{"compound": "Cu₆BiSn", "space_group": "#187", "method": "SevenNet-l3i5 (machine-learned potential)", "unit-cell volume [Å³]": 123.8, "number of atoms in the cell": 8}
{"compound": "MoRu3Ge2", "space_group": "P4/mmm", "method": "HSE12s", "unit-cell volume [Å³]": 81.10, "number of atoms in the cell": 6}
{"compound": "Zr₃Rh₅", "space_group": "#63", "method": "r²SCAN", "unit-cell volume (32 atoms) [Å³]": 526.4, "volume per atom [Å³]": 16.45}
{"compound": "AuCu₄In", "space_group": "#156", "method": "OFR2", "unit-cell volume [Å³]": 86.50, "number of formula units Z": 1}
{"compound": "InGaAs₂", "space_group": "#8", "method": "r²SCAN", "unit-cell volume [Å³]": 408.7, "number of atoms in the cell": 16}
{"compound": "ZnFeTe₂", "space_group": "#164", "method": "PBEsol", "unit-cell volume [Å³]": 76.96, "number of formula units Z": 1}
{"compound": "P", "space_group": "#205", "method": "rev-vdW-DF2", "unit-cell volume (8 atoms) [Å³]": 261.5}
{"compound": "Ga₂AlRhO₆", "space_group": "#11", "method": "HSE06", "unit-cell volume [Å³]": 208.0, "number of atoms in the cell": 20}
{"compound": "CrBiMoSb₃", "space_group": "#6", "method": "PW91", "remark": "doubtful", "unit-cell volume (6 atoms) [Å³]": 152.8}
{"compound": "Ba₃₅GdGe₁₅SiO₄", "space_group": "#6", "method": "r²SCAN", "unit-cell volume (56 atoms) [Å³]": 2010}
{"compound": "TeMoO6", "space_group": "I4/m", "method": "PBEsol", "unit-cell volume [Å³]": 209.1, "number of formula units Z": 2, "volume per atom [Å³]": 13.07}
{"compound": "In₂Al₂NSb₃", "space_group": "#156", "method": "LDA", "unit-cell volume [Å³]": 211.4, "number of formula units Z": 1}
{"compound": "PdPt₆Ni₅", "space_group": "#71", "method": "EAM (force field)", "unit-cell volume (24 atoms) [Å³]": 312.7}
{"compound": "GaRuO₄", "space_group": "#109", "method": "HSE06", "unit-cell volume [Å³]": 246.0, "number of formula units Z": 4, "volume per atom [Å³]": 10.25}
{"compound": "Sc₂SnTe₅", "space_group": "#12", "method": "r2SCAN+rVV10", "unit-cell volume [Å³]": 1013, "number of atoms in the cell": 32}
{"compound": "Zr₂Ta₃Ir", "space_group": "#194", "method": "MACE-MPA-0 (machine-learned potential)", "unit-cell volume (12 atoms) [Å³]": 232.7}